formula & symmetry & theory & volume of the conventional unit cell [Å³] & number of formula units Z \\
\hline
Pd$_{3}$Si$_{3}$Ti & P6$_{3}$/mmc & DFT-r2SCAN & 234.2 & 2 \\